Ba-Ir-Pb compound BaIrPb (space group P4/nmm, No. 129) by PET-MAD-S 1.6 (machine-learned potential) => volume of the unit cell 179.8 Å³, number of formula units Z 2
Sc-Ag-Au compound ScAgAu₂ (space group Pmmn, No. 59) by r²SCAN => volume of the unit cell 144.2 Å³, number of atoms in the cell 8
alpha-W₂PrLiO₈ by r²SCAN => volume of the unit cell (24 atoms) 316.1 Å³, volume per atom 13.17 Å³
Zn₃Cd₂Se₄Te (space group Imm2, No. 44) by PBE => volume of the unit cell 542.6 Å³, number of formula units Z 2, volume per atom 27.13 Å³
TiCrCN (space group R3m, No. 160) by PET-OMat-S (machine-learned potential) => volume of the unit cell (hexagonal axes) 112.9 Å³, number of atoms in the cell 12, volume per atom 9.405 Å³
K₂TeI₆ (space group I4/m, No. 87) by r²SCAN => volume of the unit cell 780.8 Å³, number of atoms in the cell 18
AgNi₂O₄ (silver nickel oxide) (space group P2/m, No. 10) by r²SCAN => volume of the unit cell 83.37 Å³, number of formula units Z 1, volume per atom 11.91 Å³
GaSb (gallium antimonide) (space group I4̄m2, No. 119) by SevenNet-l3i5 (machine-learned potential) => volume of the unit cell 96.63 Å³, number of formula units Z 2
LaRh₂Ge₂ (lanthanum rhodium germanide) (space group I4/mmm, No. 139) by r²SCAN => volume of the unit cell 186.9 Å³, number of formula units Z 2
Cu₂ZnGa₂Se₅ (copper zinc gallium selenide) (space group Cm, No. 8) by r²SCAN => volume of the unit cell (Z = 2) 440.3 Å³, volume per atom 22.02 Å³
hexagonal Mn5Si3 (space group P63/mcm) by SCAN => volume of the unit cell (16 atoms) 200.0 Å³
V-Ir-Ni compound VIr₈Ni₂ (space group C2/m, No. 12) by r²SCAN => volume of the unit cell (22 atoms) 296.6 Å³
TiIrO₄ (titanium iridium oxide) (space group I4₁md, No. 109) by PBEsol => volume of the unit cell 252.2 Å³, number of formula units Z 4
TiNiGe₂ (titanium nickel germanide) (space group Pmn2₁, No. 31) by PET-OMat-S (machine-learned potential) => volume of the unit cell (8 atoms) 119.6 Å³
MoReS₄ (molybdenum rhenium sulfide) (space group Pmmn, No. 59) by rev-vdW-DF2 => volume of the unit cell 211.2 Å³, number of atoms in the cell 12
TiO₂ (titanium oxide) (space group P3₂21, No. 154) by GFN1-xTB (tight binding) => volume of the unit cell 153.2 Å³, number of formula units Z 3
HfZr₂N₄ (hafnium zirconium nitride) (space group Pnma, No. 62) by r²SCAN => volume of the unit cell 349.2 Å³, number of atoms in the cell 28, volume per atom 12.47 Å³
mikasaite (Fe₂S₃O₁₂) by r2SCAN+U => volume of the unit cell (hexagonal axes) 1320 Å³, number of formula units Z 6
cubic ZrPbO₃ (space group Pm3̄m, No. 221) by B3LYP => volume of the unit cell 73.40 Å³, number of atoms in the cell 5, volume per atom 14.68 Å³
SrSiO₃ (space group R3̄, No. 148) by LDA => volume of the unit cell (hexagonal axes, Z = 6) 340.0 Å³
Ba-Y-Cd compound BaYCd₄ (space group P6/mmm, No. 191) by r²SCAN => volume of the unit cell (Z = 1) 175.2 Å³
PbCd₃S₂Te₂ (space group R3m, No. 160) by MACE-MPA-0 (machine-learned potential) => volume of the unit cell (hexagonal axes) 801.6 Å³, number of formula units Z 3
MnBiO₂S (space group Fmm2, No. 42) by rev-vdW-DF2 => volume of the unit cell 288.6 Å³, number of formula units Z 4
GeSiO4 (space group C2) by PBE => volume of the unit cell 381.9 Å³, number of formula units Z 4
Hg₂MoSe₂ (mercury molybdenum selenide) (space group P3m1, No. 156) by HSEsol => volume of the unit cell 112.9 Å³, number of atoms in the cell 5
Mn2STe (space group R-3m) by PBEsol => volume of the unit cell (hexagonal axes) 215.8 Å³, number of atoms in the cell 12
Sn (space group Pbam, No. 55) by PET-OMAD-S (machine-learned potential) => volume of the unit cell 580.1 Å³, number of atoms in the cell 16, volume per atom 36.26 Å³
cubic SnCaO₃ by rigid-ion Morse (force field) => volume of the unit cell (Z = 1) 64.70 Å³
YCu (space group Pm-3m) by PBE => volume of the unit cell 41.66 Å³, number of atoms in the cell 2, volume per atom 20.83 Å³
Ta₅Si₃N (space group P6₃/mcm, No. 193) by r²SCAN => volume of the unit cell 257.0 Å³, number of formula units Z 2
Ti2TaGe3 (space group Cmmm) by PET-MAD-S 1.6 (machine-learned potential) => volume of the unit cell 193.8 Å³, number of atoms in the cell 12
Zr₂AlSb₃ (zirconium aluminum antimonide) (space group P4̄m2, No. 115) by r²SCAN => volume of the unit cell (6 atoms) 136.3 Å³